C3H6Cl6Si3 (P-1) (at 2 GPa) was studied in PET-OMat-S+D3(BJ) (machine-learned potential) (remark: without LO-TO splitting), where its highest optical phonon frequency at Γ equals 3069 cm⁻¹.
Within r2SCAN meta-GGA, the (112) surface of UTaC2 (Pnma) is found to have a WF of 4.03 eV.
Y2SiGeO7 (P21/m) was studied in DD-RSH-CAM, where its theoretical energy band gap equals 8.24 eV.
CsK2CeF6 (R3) was studied in r²SCAN+U, where its principal EFG component Vzz at the Cs site equals 5.75 ×10²¹ V/m², its asymmetry parameter η of the Cs EFG tensor equals 0.00, its Cs NQCC (absolute value) equals 0.477 MHz and its highest NQR transition frequency for Cs equals 0.102 MHz.
Within r²SCAN+rVV10, EuCd2Sb2 (P-3m1) is found to have a logarithmic derivative of the magnetic moment with respect to volume of 0.00 and a bulk modulus of 45.6 GPa.
Ti12Co13ZnAl33 (P4/mmm) was studied in r2SCAN meta-GGA, where its theoretical density equals 4.68 g cm⁻³, its energy relative to competing phases equals 33 meV atom⁻¹, its crystal binding energy relative to isolated atoms equals 4.51 eV per atom and its density of states at the Fermi level equals 0.47 per eV per atom.
Within r2SCAN meta-GGA, Ca2Ir2Sn3 (C2/m) is found to have an elastic shear modulus of 43.8 GPa, a modulus of elasticity of 113 GPa, a Poisson ratio (ν) of 0.29, a theoretical density of 8.69 g cm⁻³, a bulk modulus of 85.5 GPa and a universal elastic anisotropy (AU) of 0.66.
Within r2SCAN meta-GGA, Ca2PdSi2 (P4/mbm) is found to have a mean imaginary dielectric constant ε₂ due to interband transitions at wavelengths of 800 to 2500 nm of 15.
Within r²SCAN+rVV10, MoTe2 (P63mc) is found to have a CBM effective mass of 0.68 m0.
Within r²SCAN+rVV10, MgSb2F12 (C2) (at 300 K) is found to have a heat-carrier mean free path (median) of 10 nm, a median group velocity vg of the heat carriers of 2.0 km/s and a median phonon lifetime (heat-carrying modes) of 5.0 ps.
YRh6P4 (P-6m2) was studied in r2SCAN meta-GGA, where its Rh–P nearest-neighbor distance equals 2.32 Å and its Y–P nearest-neighbor distance equals 2.94 Å.
Within r²SCAN+rVV10, the (010) surface of Cu2MgSiSeS3 (Pmn21) is found to have a surface energy per unit area of 0.41 J/m².